DFT results

formula	symmetry	theory	result
LaIr4B4	P42/n	r²SCAN	real part of the relative permittivity at 633 nm 12; imaginary part of the dielectric function at 633 nm 19
CaPdSi	Imm2	r²SCAN	real part of the relative permittivity at 633 nm 5.0; imaginary part of the dielectric function at 633 nm 18
HfZr5C5	C2/m	r²SCAN	imaginary part of the dielectric function at 633 nm 18
Ta4NiIr	I422	r²SCAN	real part of the relative permittivity at 633 nm 1.5; imaginary part of the dielectric function at 633 nm 27
Ca2IrZn	Amm2	r²SCAN	real part of the relative permittivity at 633 nm -5.7; imaginary part of the dielectric function at 633 nm 15
Pd9CuGa2	P4/mmm	r²SCAN	real part of the relative permittivity at 633 nm -10; imaginary part of the dielectric function at 633 nm 20
MgTa3Ru4	Pmmm	r²SCAN	real part of the relative permittivity at 633 nm 16; imaginary part of the dielectric function at 633 nm 26
Ba2SrCaPt	P4/mmm	r²SCAN	real part of the relative permittivity at 633 nm -7.9; imaginary part of the dielectric function at 633 nm 6.6
Sc4SbN3	P63/mmc	r²SCAN	real part of the relative permittivity at 633 nm -4.4; imaginary part of the dielectric function at 633 nm 5.0
ScRh2Zn	P4/mmm	r²SCAN	real part of the relative permittivity at 633 nm -1.6; imaginary part of the dielectric function at 633 nm 18
Ba4CaNb3O12	Im-3m	r²SCAN	real part of the relative permittivity at 633 nm 3.8; imaginary part of the dielectric function at 633 nm 0.09
IrAuIn4	P4/mmm	r²SCAN	real part of the relative permittivity at 633 nm -7.8; imaginary part of the dielectric function at 633 nm 8.7
La4C2Br5	Immm	r2SCAN+rVV10	real part of the relative permittivity at 633 nm 7.4; imaginary part of the dielectric function at 633 nm 3.2
ThFe4Al8	I4/mmm	r²SCAN	real part of the relative permittivity at 633 nm 3.6; imaginary part of the dielectric function at 633 nm 25
Ti6RuZn5	Cmmm	r²SCAN	real part of the relative permittivity at 633 nm -0.69; imaginary part of the dielectric function at 633 nm 25
Mg3ZnGa12	P4/mmm	r²SCAN	real part of the relative permittivity at 633 nm -49; imaginary part of the dielectric function at 633 nm 20